Calculated properties

IrFeMgO6 (space group P-31c, No. 163) by r²SCAN+U => sizes of spin moments (with spin-orbit coupling, Fe) 3.94 μB, sizes of spin moments (with spin-orbit coupling, Ir) 0.60 μB, net spin moment (with spin-orbit coupling) 3.24 μB per formula unit
Bi2CdCs4 (space group R-3m, No. 166) by r²SCAN+rVV10 => electrons per atom (filled shells, Bi 6p) 4.6, band centre from the valence band top (filled shells, Bi 6p) -0.66 eV
SrCsAsBr6 (space group P312, No. 149) by HSE => computed least direct gap 4.04 eV, computed band gap with spin-orbit coupling 3.84 eV, computed least direct gap with spin-orbit coupling 3.90 eV
WMo2Nb (space group Ama2, No. 40) by GGA-PBEsol => longitudinal speed of sound in a polycrystal 5.552 km/s, transverse speed of sound in a polycrystal 2.628 km/s, elastic Debye temperature 348.0 K
LaBaKBr6 (space group P-31c, No. 163) by r²SCAN+rVV10 => electron density of states mass 37 m_e, effective density of conduction states at 300 K 5.6e+21 per cm³, distance to the next conduction band 0.00 eV, hole mass 4.0 m_e, hole density of states mass 4.9 m_e, effective density of valence states at 300 K 2.7e+20 per cm³
GaAg (space group P-6m2, No. 187) by r²SCAN => interband ε2 (0.5 eV) 14, interband ε2 (0.75 eV) 44, interband ε2 (1 eV) 82, interband ε2 (1.25 eV) 61, interband ε2 (1.5 eV) 41, interband ε2 (2 eV) 19
Pt3PdZr4 (space group Pm, No. 6) by r²SCAN => states at the Fermi level per eV per atom of its element (Zr 4d) 0.87, states at the Fermi level per eV per atom of its element (Pd 4d) 0.13, states at the Fermi level per eV per atom of its element (Pt 5d) 0.12
PdMgCa2Sr (space group P4/mmm, No. 123) by r²SCAN => resistivity times mean free path along worst axis 24.3 ×10⁻¹⁶ Ω m², spin polarisation of current -12 %
ZnSiAs2(110) on a Si3Ge(112) [diamond structure (110)] substrate by r²SCAN+rVV10 => work of separation 2.45 J/m², shortest distance across 2.34 Å, interface dipole -0.217 eV
Mg2SiO4 (space group I4/mmm, No. 139) by GGA-PBEsol (remark: doubtful) => shear modulus (Hill average) 33.09 GPa, Young's modulus (Hill average) 93.96 GPa, elastic constant C44 1.10 GPa, Poisson's ratio (Hill average) 0.420; vs expt.: Mg2SiO4 (Pnma): Poisson's ratio 0.238 (300 K, isotropic average from elastic moduli); Mg2SiO4 (orthorhombic, Pnma): Young's modulus 201 GPa (polycrystal, 293 K, isotropic average from single-crystal data); Mg2SiO4 (α (olivine), Pnma): shear modulus 81 GPa (300 K)
Bi2YLi3 (space group P-3m1, No. 164) by r²SCAN with spin–orbit coupling (remark: The undoped crystal's own electrons and holes change the coefficient by 10 μV/K or more up to 10²⁰ per cm³ at 300 K, up to 10²⁰ at 600 K and up to 10²⁰ at 900 K, and the second set's often at heavier doping and lower temperature too. Those values, of which some even have their sign reversed, hang on the overlap, and on giving electrons and holes the same relaxation time. r2SCAN can close a real gap. HSE06 gives these bands no gap) => undoped Seebeck coefficient (a, 300 K) -29 μV/K, undoped Seebeck coefficient (a, 600 K) -45 μV/K, undoped Seebeck coefficient (a, 900 K) -49 μV/K, undoped Seebeck coefficient (c, 300 K) 2 μV/K, undoped Seebeck coefficient (c, 600 K) 15 μV/K, undoped Seebeck coefficient (c, 900 K) 30 μV/K
Al3Li4Ge3O12Cl sodalite by r²SCAN => static permittivity 5.4
ZnTiHfN (space group Cmcm, No. 63) by r²SCAN => elastic constant (C11) 330 GPa, elastic constant (C12) 103 GPa, elastic constant (C13) 96.7 GPa, elastic constant (C22) 264 GPa, elastic constant (C23) 84.7 GPa, elastic constant (C33) 374 GPa
GaFeMnO4 (space group Imma, No. 74) by r²SCAN+U => energy of formation -1.95 eV/atom
PdSr2Si (space group Amm2, No. 38) by r²SCAN => states at the Fermi level per eV per atom of its element (Sr 4d) 0.46, states at the Fermi level per eV per atom of its element (Pd 4d) 0.23, states at the Fermi level per eV per atom of its element (Si 3p) 0.62
ScRe4N3 (space group P-6m2) by r²SCAN (remark: the magnetic order is undecided) => net moment 0.08 μB/atom
TiAl(101) on a ZrO2(210) (polar orthorhombic hafnia structure) substrate by r²SCAN+rVV10 (remark: this method failed a lab check: a work of adhesion's change between two substrates) => work of separation 1.94 J/m², work of adhesion (at most twice the metal's surface energy) 1.94 J/m², contact angle 93 degrees
CdMgBr4 (space group R-3m, No. 166) by r²SCAN+rVV10 => energy of formation -1.37 eV/atom
NiScSb2 (space group P4/nmm, No. 129) by r²SCAN => nearest neighbours (Ni–Sb) 2.51 Å, nearest neighbours (Sb–Sb) 3.01 Å, nearest neighbours (Sc–Ni) 3.02 Å
TiLiO2 (space group Fddd, No. 70) by r²SCAN+U, harmonic => lowest optical phonon at Γ (negative if imaginary) by r2SCAN+U 176 cm⁻¹, highest phonon at Γ without the LO shift by r2SCAN+U 505 cm⁻¹, lowest phonon among the waves that double the cell (negative if imaginary) by r2SCAN+U -351 cm⁻¹, most imaginary phonon (negative, or 0 if there is none) by r2SCAN+U -876 cm⁻¹, top of the phonon spectrum by r2SCAN+U 1058 cm⁻¹
RuLaSi3 (space group Fmm2, No. 42) by r²SCAN => volume 18.1 Å³/atom
Pt2AgF11 (space group I4/mcm, No. 140) by r²SCAN => net moment 0.14 μB/atom
YAM (Al2Y4O9), Y interstitial by r²SCAN with HSE06 band edges => unpaired electrons (charge +3) 0.00, unpaired electrons (charge +2) 1, unpaired electrons (charge +1) 0.00, unpaired electrons (charge 0) 1, unpaired electrons (charge -1) 0.00, unpaired electrons (charge -2) 1
SnCd2GeP4 (space group I-4, No. 82), +1.2% biaxial strain in the (100) plane by OFR2 => volume 23.9 Å³/atom